Computed values

| Crystal | Space group | System | Method | Single-atom arsenic binding energy in the host [eV] | Change in cell volume induced by one extra arsenic atom [Å3] | Change in the cell's net magnetic moment due to a single arsenic interstitial [μB] |
|---|---|---|---|---|---|---|
| beta-Gd₂Mo₃O₁₂ | P-42₁m, #113 | interstitial As atom | r2SCAN | -2.76 | -5.7 | 1 |